Simulation summary

- SrCO3 (P21/m): MACE-MPA-0 (machine-learned potential) cell volume V 140.1 Å³, number of atoms in the cell 10, volume per atom 14.01 Å³
- LuTaN2O (Pmc21): r2SCAN+rVV10 cell volume V (10 atoms) 122.7 Å³
- InAlN2 (I-42d): DFT (PBE) cell volume V 208.5 Å³, number of atoms in the cell 16
- AuInGe (F-43m): DFT (LDA) cell volume V (12 atoms) 253.3 Å³
- Mg4SnSiO8 (F-43m): rMS-RPBEl cell volume V 602.6 Å³, number of atoms in the cell 56
- PoAsBr (P3m1): r2SCAN+D3(BJ) cell volume V (3 atoms) 87.33 Å³
- Sc6OsTe2 (P-62m): DFT (r2SCAN) cell volume V (Z = 1) 200.0 Å³, volume per atom 22.22 Å³
- Sc4SiTe2 (I4/mcm): DFT (PBE) cell volume V (Z = 4) 645.1 Å³
- V8W (I4/mmm): vdW-DF3-opt1 cell volume V 239.1 Å³, number of atoms in the cell 18
- TaRu3Si2 (P4/mmm): hybrid DFT (HSE06) cell volume V 79.67 Å³, number of formula units Z 1
- KNpO2(CO3) (P63/mmc): r2SCAN+U cell volume V 227.2 Å³, number of atoms in the cell 16
- Ga2GeI8 (C2/m): rev-vdW-DF2 cell volume V (22 atoms) 876.7 Å³
- Sc2Pt10SbAs (I4/mmm): DFT (PBEsol) cell volume V 462.0 Å³, number of atoms in the cell 28, volume per atom 16.50 Å³
- LiBiO3 (R-3c): SevenNet-l3i5 (machine-learned potential) cell volume V (hexagonal axes) 377.2 Å³, number of atoms in the cell 30
- CuB2S4O16 (P-1): DFT (r2SCAN) cell volume V 274.6 Å³, number of atoms in the cell 23
- indium(II) telluride (R3m): SevenNet-0+D3(BJ) (machine-learned potential) cell volume V (hexagonal axes) 424.6 Å³, number of formula units Z 6, volume per atom 35.38 Å³
- Fr3Y(AsO4)2 (P-3m1): DFT (r2SCAN) cell volume V (Z = 1) 276.2 Å³
- SnSi11 (Cm): GFN1-xTB (tight binding) cell volume V 543.2 Å³, number of atoms in the cell 24
- RbSbF4 (C2): SevenNet-0 (machine-learned potential) cell volume V 251.9 Å³, number of atoms in the cell 12
- Ni2Mn3O8 (C2/m): DFT (r2SCAN) cell volume V 253.8 Å³, number of atoms in the cell 26
- V3C (Cmcm): r2SCAN+rVV10 cell volume V 170.5 Å³, number of atoms in the cell 16
- Co2AlGe2 (P-3m1): DFT (LDA) cell volume V (5 atoms) 63.95 Å³
- SrSnI2 (P-3m1): DFT (PBEsol) cell volume V (4 atoms) 150.4 Å³, volume per atom 37.60 Å³
- KBa2O (Cmme): r2SCAN+rVV10 cell volume V 887.5 Å³, number of atoms in the cell 16
- Y3Ni2PdBi3 (Pmm2): r2SCAN+rVV10 cell volume V (18 atoms) 409.0 Å³
- Ba3Hg3Bi4 (I-43d): r2SCAN+rVV10 cell volume V 1334 Å³, number of formula units Z 4, volume per atom 33.36 Å³
- BaCuSb (P63/mmc): PBEsol+D3(BJ) cell volume V (6 atoms) 161.9 Å³
- Mo2Ni (Fm-3m): DFT (PBE) cell volume V (12 atoms) 189.1 Å³, volume per atom 15.76 Å³
- YAgCuIn (F-43m): SCAN cell volume V 308.0 Å³, number of atoms in the cell 16, volume per atom 19.25 Å³
- Ba2GeAl (R3m): DFT (PBEsol) cell volume V (hexagonal axes, 12 atoms) 444.6 Å³
- Pd4Ga3 (R-3): DFT (r2SCAN) cell volume V (hexagonal axes) 624.5 Å³, number of atoms in the cell 42
- NaSr2OsS6 (Fm-3m): DFT (PBEsol) cell volume V 880.8 Å³, number of atoms in the cell 40, volume per atom 22.02 Å³